Calculated properties

Task: estimate the GGA-PBEsol result for MnFe5Ga4 (space group P4/mmm).
Answer: density of states within about 0.2 eV of the Fermi energy 1.164 states/eV per atom, spin polarization P close to the Fermi level -20.58 %, maximum local spin moment 2.038 μ_B, magnetocrystalline anisotropy energy (positive for an easy axis) -0.027 meV/atom, uniaxial magnetocrystalline anisotropy constant Ku (positive for easy axis) -0.384 MJ/m³ and orbital moment of the most magnetic element 0.009 μ_B

Task: estimate the HSE result for LiBa2As2 (space group C2/m).
Answer: calculated band-gap energy 1.18 eV

Task: estimate the MACE-MPA-0 (machine-learned potential) result for RbK2LaCl6 (space group R3).
Answer: lowest zone-centre optic mode frequency (negative when imaginary) 46.52 cm-1

Q: What does r²SCAN+rVV10 give for a-Te0.62Sb0.29Ge0.09 (remark: a learned potential made the glass; this method failed its lab check; its conductivities tend to be low)?
A: The Allen-Feldman thermal conductivity at 100 K is 0.146 W m⁻¹ K⁻¹, the Allen-Feldman thermal conductivity at 150 K is 0.152 W m⁻¹ K⁻¹, the Allen-Feldman thermal conductivity at 200 K is 0.154 W m⁻¹ K⁻¹, the Allen-Feldman thermal conductivity at 250 K is 0.155 W m⁻¹ K⁻¹, the Allen-Feldman thermal conductivity at 400 K is 0.156 W m⁻¹ K⁻¹ and the Allen-Feldman thermal conductivity at 500 K is 0.157 W m⁻¹ K⁻¹.

Task: estimate the HSE result for Te substituting for Se (site 2 of 3) in Pb7S4Se3 (space group P1) (1 in 6).
Answer: calculated widest gap in the density of states around EF 0.576 eV and calculated electronic gap between occupied and empty levels 0.576 eV

Q: What does HSE06+BSE give for AlS (space group P63/mmc) (external pressure of 6 GPa)?
A: The refractive index at λ = 589 nm from the Bethe–Salpeter equation is 2.973.

Task: estimate the r²SCAN result for FeTi4S8 (space group C2/m).
Answer: net magnetization 0.18 μ_B/atom

Q: What does r²SCAN give for the (110) surface of PdAl2 (space group Fm-3m) (ending in half a plane of PdAl2 over PdAl2)?
A: The isotropic part of the surface stress tensor (positive for tension) is -0.1 N/m.